Simulation summary

Na2LiTiF6 (P21/c); r²SCAN+U; mean Bader basin volume (Na): 8.1 Å³; mean Bader basin volume (Li): 3.0 Å³; mean Bader basin volume (Ti): 7.9 Å³; mean Bader basin volume (F): 14.4 Å³
Ti15TaO32 (P-4m2, #115); r²SCAN+U; formation energy: -3.29 eV/atom
α-MnB2O4; r²SCAN+U shifted to the HSE06 gap; refractive index at 589 nm (at 31° from a): 1.76; refractive index at 589 nm (along b): 1.77; refractive index at 589 nm (at 35° from c): 1.79
C28H30O2S2 (P-1), at 3 GPa; r²SCAN+D3(BJ); mean electron effective mass: 1.12 m_e
SrCuMnSe3 (Cmcm, #63); r²SCAN; states at the Fermi level: 0.45 per eV per atom
Fe3Rh4Zn (R-3m); r²SCAN; magnetisation: 1.49 T; spin polarisation at Fermi level: -51 %
ZrVP (Pnma), (100) surface, ending in Zr over V; r²SCAN; tensile surface stress averaged over directions: 1.5 N/m
Mg2Ag2Au5 (P-1, #2); r²SCAN; states at the Fermi level per eV per atom of its element (Ag 4d): 0.034; states at the Fermi level per eV per atom of its element (Au 5d): 0.068
Cr2Si2O7 (C2/m); r²SCAN+U; electron density of states mass: 4.0 m_e; effective density of conduction states at 300 K: 2e+20 per cm³; distance to the next conduction band of its spin: 0.11 eV; hole mass: 5.5 m_e; hole density of states mass: 9.7 m_e; effective density of valence states at 300 K: 7.6e+20 per cm³
BeZnSe2 (R3m), +1% uniaxial strain along [0001]; LDA; theoretical band gap: 1.98 eV
TiZn (P4/mmm, #123); r²SCAN (remark: metallic, and in good metals electrons carry most of the heat); electronic thermal conductivity by Wiedemann Franz at 300 K: 31 W/(m K); bulk over shear modulus: 1.75; longitudinal sound speed: 5.77 km/s; transverse sound speed: 3.29 km/s; mean sound speed: 3.65 km/s; Debye temperature: 437 K; minimum lattice thermal conductivity: 1.1 W/(m K)
C3H7MgNO7 (P2_12_12_1, #19); r²SCAN+rVV10; mean Bader charge (N): -0.64 e; mean Bader charge (H): 0.35 e; mean Bader charge (Mg): 1.78 e; mean Bader charge (C): 1.72 e; mean Bader charge (O): -1.25 e
perovskite PrScO3; r²SCAN; strongest Raman line: 434 cm-1; strongest Raman line percent of area: 14; strongest Raman line efficiency: 67 ×10⁻⁹ per cm per sr; total Raman efficiency: 460 ×10⁻⁹ per cm per sr; mean electronic permittivity: 4.56
(01-12) NaN3 surface (R-3m, #166); r²SCAN; surface ionization energy: 5.56 eV
ZrGeO4 (I41/a), -0.5% biaxial strain in the (001) plane; PET-OMat-S (machine-learned potential); energy relative to the unstrained cell: 0.736 meV/atom; mean in-plane stress, positive in tension: -2.199 GPa
Pb4SnS5 (R-3m); TASK; theoretical smallest direct gap: 1.135 eV
Zr4CuSnC2 (P-6m2, #187); r²SCAN; reflectance (450 nm): 46 %; reflectance (550 nm): 51 %; reflectance (633 nm): 44 %; reflectance (650 nm): 43 %
Rb2PtCl6 (Fm-3m), Rb on Pt's site; DD-RSH-CAM; transition level above valence band (+3/+2): 0.21 eV; transition level below conduction band (+3/+2): 4.67 eV; transition level above valence band (+2/+1): 1.49 eV; transition level below conduction band (+2/+1): 3.39 eV
NdCo2P2 (I4/mmm); r²SCAN (remark: 4f levels left out); theoretical band gap: 0.00 eV
FeCuS (P4/nmm, #129); PBEsol; density: 6.657 g/cm³; mean distance to the nearest neighbour: 2.284 Å
Mg2CdSeS2 (Cmc2_1, #36), S_{Se} defect, in the growth regime where the defect forms most readily; r²SCAN+rVV10 with HSE06 band edges (remark: Its formation energy is below zero at every Fermi level, so either the crystal takes up this defect in bulk, or a competing phase that would limit it isn't listed); formation energy with Fermi level at valence band top (charge 0): -0.11 eV
Ba2PbSrO4 (P4/mmm); HSE06; theoretical band gap: 2.43 eV
EuGeN2 (I-42d, #122); r²SCAN; site moments (Eu): 6.73 μB; site moments (N): -0.04 μB
CsH2I (Pmmn, #59); r²SCAN+rVV10; theoretical least direct gap with spin-orbit coupling: 4.48 eV
W2Ga3Al4 (C2/m, #12); r²SCAN; nearest neighbours (W–Ga): 2.59 Å; nearest neighbours (Ga–Ga): 2.63 Å; nearest neighbours (Al–Al): 2.64 Å
Cr2SnTeO8 (Cmmm), (010) surface, ending in 2 O over Cr2SnTeO4, from the bulk band edges; r²SCAN+U; surface electron affinity: 5.56 eV
(100) Ti5Se4 surface (I4/m, #87), top layer Se, then Ti; r²SCAN; work function: 3.61 eV
(01-12) Zr2Ti3Os surface (R-3m, #166); r²SCAN; surface energy: 2.15 J/m2
SrPt2Cd4 (P4_2/mnm, #136); r²SCAN; elastic constant (C11): 100 GPa; elastic constant (C12): 60.1 GPa; elastic constant (C13): 72.7 GPa; elastic constant (C33): 126 GPa; elastic constant (C44): 27.5 GPa; elastic constant (C66): 25.6 GPa
V3FeN (Cmcm, #63); PBEsol; density of states within about 0.2 eV of the Fermi level: 1.000 states/eV per atom
Hf8Ti2FeSb5 (I422, #97); r²SCAN + spin-orbit coupling; orbital moments (spins along c, Hf): 0.003 μB; orbital moments (spins along c, Fe): 0.071 μB; orbital moments (spins along a, Fe): 0.083 μB
Zr2Rh5Sn (Pbam, #55); r²SCAN; resistivity times mean free path along worst axis: 37.5 ×10⁻¹⁶ Ω m²